cubic Cd3BeTe4 in P-43m / Hartree-Fock+SOC / average volume per atom 34 Å3/atom
MgTiTeO6 in P312 / r²SCAN / calculated density 4.90 g/cm3 / energy above the lowest-energy combination of other phases 57 meV/atom / E_coh 5.11 eV atom⁻¹
HgCu in P-6m2 / PET-OMAD-S (machine-learned potential) / average volume per atom 16 Å3/atom
orthorhombic ZnAg2BaSi in Imm2 / HISS / density of states N(E) averaged over approximately E_F ± 0.2 eV 0.257 states/eV per atom
rocksalt MgO, complex of a H interstitial and a Mg monovacancy / HSE06 (remark: shallow levels aren't counted) / highest thermodynamically stable charge state 1 e / lowest stable q -3 e
monoclinic V4CaO8 in Cm / HSE06 / calculated direct band gap 1.45 eV
tetragonal NpPaO4 in P4/mmm / r²SCAN / E_f -3.9 eV atom⁻¹
trigonal ordered Ba0.5Sr0.5ZnOS in P3m1 / LDA+U / harmonic mean of the directional hole effective masses 0.623 m_0
tetragonal Ti2Ce2O5Se2 in I4/mmm / r²SCAN / magnetization M 0.2 Bohr magnetons per atom
KAgF6 in R-3m / LDA / static ε_r 5
triclinic C18H12N2O6 in P-1 / r2SCAN+rVV10 / effective mass of holes at an angle of 12° to [101] 1.8 m_0 / effective mass of holes at an angle of 17° to [10−1] 16 m_0
rhombohedral Bi3Ag4GeTe8 in R-3m / r2SCAN+rVV10 / ε_2 at 0.5 eV excluding the intraband (Drude) term 9.8 / ε_2 at 0.75 eV excluding the intraband (Drude) term 7.2 / ε_2 at 1 eV excluding the intraband (Drude) term 2.6 / ε_2 at 1.25 eV excluding the intraband (Drude) term 4.3 / ε_2 at 1.5 eV excluding the intraband (Drude) term 17 / ε_2 at 2 eV excluding the intraband (Drude) term 63
monoclinic PuCoBaO5 in C2/c / HSE06 / largest absolute integrated magnetization in any Co atomic sphere 2.46 μB / largest absolute integrated magnetization in any Pu atomic sphere 2.25 μB / largest absolute integrated magnetization in any O atomic sphere 0.11 μB
hexagonal AlCo3Sc2 in P6_3/mmc / r²SCAN / L* 80 / CIELAB a* 1 / b* coordinate in CIELAB colour space -3 / chroma C* 3
monoclinic Ge7Si5 in Pm / PBEsol / average volume per atom 22 Å3/atom
monoclinic ZrMnLa2S6 in P2_1/c / r²SCAN / E_f -2.0 eV atom⁻¹
K2Ag2GeS4 in Fddd / r²SCAN / n-type DOS effective mass 0.31 m_0 / effective density of states in the conduction band at 300 K 4.3e+18 cm⁻³ / E_CB2 − E_CB1 0.78 eV / effective hole mass 1.1 m_0 / effective hole mass for density of states calculations 1.9 m_0 / effective valence band density of states (300 K) 6.7e+19 cm⁻³
orthorhombic Zn8Ba3 in Immm / r²SCAN / average volume per atom 25 Å3/atom
trigonal Rh2SrO6 in P-31m / r²SCAN / magnetization M 0.0 Bohr magnetons per atom
Tl7Ag36Te22 in Fm-3m, neutral Ag vacancy, site 96k at 0.13 0.13 0.26, Ag-rich / r2SCAN+rVV10 / unrelaxed E_form 0.61 eV / net moment change 0.0 μB
Ti5C2N3 in Immm, +3% biaxial strain in the (001) plane / r²SCAN / maximum first-shell Ti–neighbour separation r_max 2.199 Å / out-of-plane strain ε_⊥ for the (001) orientation -1.363 %
tetragonal AlTa2Zr in P4mm / r²SCAN / real permittivity ε′ at 633 nm 4.9 / imaginary part of the dielectric constant at a wavelength of 633 nm 26
hexagonal ordered MoTe0.5Se1.5 in P-6m2, for T = 300 K / r2SCAN+rVV10 / size of cubic forces relative to harmonic forces in per cent for classical thermal motion 12 / 4ph percentage of the scattering rate of heat-carrying modes 2 / percentage of lattice thermal conductivity from wave-like tunnelling 0.00
Ba3AlO4 in Pnma / r²SCAN (remark: may be too low, without LO-TO splitting) / frequency of the highest phonon mode 767 cm^-1
cubic SnMn3 in Pm-3n / r²SCAN / magnetization M 0.9 Bohr magnetons per atom
rhombohedral Zr2Nb2C3 in R3m / PET-OMAD-S (machine-learned potential) / E_f -0.7 eV atom⁻¹
cubic ordered Hf0.5Zr0.5Fe2 in F-43m, same cell size and shape as HfFe4Pd / PBEsol+DMFT / maximum PM-phase persistent d-shell moment 0.757 μB / largest instantaneous d-shell moment m_inst 1.948 μB / m*/m_band 1.904
Ca2HfO4 in Pbca / r²SCAN / G 67 GPa / Young's modulus E 173 GPa
Li2CaBr4 in C2/m / r²SCAN / magnetization M 0.0 Bohr magnetons per atom
rhombohedral ordered In0.4Al0.6N in R3m, at 20 gigapascals / PBEsol (remark: doubtful) / static ε_r 9
monoclinic Sr6O14 in P2_1/c / r²SCAN / average volume per atom 15 Å3/atom
cubic GaAs (110) on top of cubic PbTiO3 (110) / r2SCAN+rVV10 with HSE06 band edges / barrier height for holes going from GaAs to PbTiO3 2.26 eV / barrier height for electrons going from PbTiO3 to GaAs 0.86 eV